Calculated properties

[r2SCAN] scheelite-type calcium molybdate [I41/a]: Frohlich mass (hole) = 3.0 m_e, Frohlich mass (electron) = 3.0 m_e
[r2SCAN] Sr3Al4O9 [P-1]: Frohlich mass (hole) = 8.7 m_e, Frohlich mass (electron) = 0.44 m_e